Computed values

Crystal	Symmetry	Method	Remark	Result
tetragonal Ni2TaZn	P4/mmm	AM05	-	unit cell volume (4 atoms) 50.59 Å³
tetragonal Bi3SnPd4Ba2	P-4m2	r2SCAN+rVV10	-	volume of the conventional unit cell 255.2 Å³; number of formula units Z 1
hexagonal Cu3Ni2Sr	P6/mmm	r²SCAN	-	unit cell volume (6 atoms) 89.04 Å³; volume per atom 14.84 Å³
tetragonal CdLiH2	P4/mmm	r²SCAN	-	cell volume V 47.42 Å³; number of formula units Z 1
monoclinic Nb2S5	C2/m	MACE-MPA-0 (machine-learned potential)	doubtful: it relaxed to a cell whose proportions differ from the given one's by over 8%	conventional cell volume (14 atoms) 426.4 Å³
La2Ni17	R-3m	r²SCAN	-	cell volume (hexagonal axes, Z = 3) 727.3 Å³; volume per atom 12.76 Å³
cubic FeNbSb	F-43m	r²SCAN	-	cell volume V 207.8 Å³; number of formula units Z 4
orthorhombic ZnBeTe2	Pmn21	HSE	-	cell volume V (8 atoms) 203.6 Å³; volume per atom 25.45 Å³
La3PtPd8	R-3m	TM	-	conventional cell volume (hexagonal axes, Z = 3) 679.1 Å³; volume per atom 18.86 Å³
orthorhombic Al2In3P4As	Imm2	r²SCAN	-	unit cell volume 478.9 Å³; number of formula units Z 2
rhombohedral Zn4KP3	R-3m	r²SCAN	-	unit cell volume (hexagonal axes) 478.1 Å³; number of formula units Z 3; volume per atom 19.92 Å³
monoclinic ZrPbO3	P21/m	DFT-LDA	-	volume of the conventional unit cell (10 atoms) 132.5 Å³; volume per atom 13.25 Å³
Sc6AlN7	C2/m	r2SCAN+rVV10	-	cell volume (28 atoms) 305.3 Å³
monoclinic BIO2F2	Cc	r2SCAN+D4	-	unit cell volume 334.8 Å³; number of formula units Z 4
trigonal Ge2Pb3C3Sn2	P3m1	vdW-DF-C09	-	cell volume 225.5 Å³; number of formula units Z 1
tetragonal Mg3Ca4	I4/mmm	r²SCAN	-	unit cell volume 462.3 Å³; number of atoms in the cell 14
monoclinic VO2	P21/c	HSE	-	cell volume (Z = 4) 131.5 Å³
monoclinic Sc2HoRb3Te6	C2/m	r2SCAN+rVV10	-	cell volume V (Z = 2) 828.5 Å³
2H-SnS2	P-3m1	r2SCAN+rVV10	-	volume of the conventional unit cell 69.09 Å³; number of atoms in the cell 3
CoAlGe	Pnma	PET-OMat-S (machine-learned potential)	-	unit cell volume (Z = 4) 175.6 Å³
tetragonal Al2Ag6Sr	P4/mmm	r²SCAN	-	cell volume (9 atoms) 181.2 Å³
SiO	P21	r²SCAN	-	unit cell volume (40 atoms) 596.8 Å³
ZrPt3B	Pm-3m	MACE-MPA-0 (machine-learned potential)	-	unit-cell volume 79.01 Å³; number of formula units Z 1; volume per atom 15.80 Å³
chalcopyrite SnZnAs2	-	PET-OMat-S (machine-learned potential)	-	unit cell volume (16 atoms) 421.4 Å³
Hf3TaC4	Pm-3m	GGA-PBE	-	unit cell volume (Z = 1) 97.68 Å³
HfIr3Co3As4	Amm2	GGA-PBE	-	unit cell volume 320.0 Å³; number of formula units Z 2
orthorhombic Rh5Nb2	Cmmm	r²SCAN	-	unit cell volume (Z = 4) 410.5 Å³
monoclinic ZnRb2GeSe4	P21	r2SCAN+rVV10	-	cell volume V (16 atoms) 473.4 Å³; volume per atom 29.59 Å³
tetragonal Pd12Hf2TiSc	I4/mmm	GGA-PBEsol	-	unit-cell volume 484.0 Å³; number of formula units Z 2; volume per atom 15.13 Å³
tetragonal CoYN2	P4/mmm	r²SCAN	-	conventional cell volume (4 atoms) 46.04 Å³
monoclinic Pt2P3N	P21	HSE	-	unit cell volume 166.8 Å³; number of formula units Z 2
hexagonal TaAs	P-6m2	r²SCAN	-	cell volume V (2 atoms) 34.70 Å³